| compound | symmetry | system | functional | remark | result |
|---|---|---|---|---|---|
| Sb2Te2Se | R3m, #160 | - | r²SCAN+rVV10 | - | hull distance 30 meV/atom; cohesive energy Ec 2.82 eV atom⁻¹; mass per unit volume 6.23 g/cm3; DFT+SOC formation energy -0.154 eV atom⁻¹ |
| chalcopyrite MgSnAs2 | I-42d, #122 | point defect Fe_Sn, under the most favorable growth conditions for the defect | r²SCAN+rVV10 with HSE06 band edges | - | E_f(q = 0, EF = E_VBM) 1.97 eV; E_f(q = -1, EF = E_VBM) 2.22 eV; E_f(q = -2, EF = E_VBM) 3.65 eV |
| In4PNSb2 | Amm2 | - | PET-MAD-S 1.6 (machine-learned potential) | - | Debye characteristic temperature from elastic data 220.9 K |
| LuRu2RhB2 | Cmmm | - | PET-OMat-S (machine-learned potential) | - | lowest zone-center optical phonon frequency (negative if imaginary) 47.55 cm-1 |
| Mg2InSn | P4/mmm, #123 | - | DFT-r2SCAN | - | calculated electronic band gap Eg with SOC included 0.00 eV |
| TaNbZn | Cmmm, #65 | - | DFT-r2SCAN | - | real part of the dielectric constant at a wavelength of 633 nm 1.7; imaginary relative permittivity (2nk) at 633 nm 28 |
| Sc3Ni2Ru | P4/mmm, #123 | - | DFT-r2SCAN | - | color coordinate L* 69; CIELAB a* 7; CIELAB b* (+ yellow, − blue) -1; C*ab 7 |
| Sr4AsSe2I | P2/m, #10 | - | DFT-r2SCAN | - | electron band mass 0.39 mₑ |
| SnGe4O9 | C2, #5 | - | DFT-r2SCAN | elastically unstable | elastic tensor component C46 -19.9 GPa |
| Zn2GaTaN4 | Pmn21 | - | r²SCAN shifted to the HSE06 gap | - | static refractive index n(0) 2.38; ε∞ 5.64; index of refraction at 589 nm 2.45; double refraction at long wavelengths 0.050; optical anisotropy Δn (589 nm) 0.059; νd 25 |
| Sc6Zr2Ag | P-62m | (10-10) surface, 7.3 Å film | DFT-HSE06 | - | density of states within about 0.2 eV of the Fermi energy 1.065 states/eV per atom |
| Hf2GeSb3 | P-4m2 | - | DFT-r2SCAN | - | ΔEf -0.5 eV atom⁻¹ |
| Pr2Pd2Cd | P4/mbm, #127 | - | DFT-r2SCAN | - | ΔEf -0.8 eV atom⁻¹ |
| GaAlAsBi | P3m1 | - | DFT-PBEsol | doubtful; metallic, and in good metals electrons carry most of the heat; the lattice part leaves out scattering by electrons, so may be too high | c-axis lattice thermal conductivity at room temperature 2.542 W m-1 K-1 |
| Ag2F3 | C2/c, #15 | - | DFT-r2SCAN | - | elastic tensor component C44 11.7 GPa; elastic tensor component C55 21.3 GPa; elastic tensor component C66 12.0 GPa; elastic tensor component C15 16.0 GPa; elastic tensor component C25 7.5 GPa; elastic tensor component C35 25.9 GPa |
| Fe2CoNi5 | Cmmm, #65 | - | DFT-PBEsol | - | energy relative to the composition-weighted average of Co3Ni5 and Fe3Ni5 in their Cmmm forms -35.89 meV/atom; νH 0.282; polycrystalline longitudinal elastic wave velocity vl 6.500 km/s; shear sound speed (polycrystalline) 3.579 km/s; Debye characteristic temperature from elastic data 540.9 K |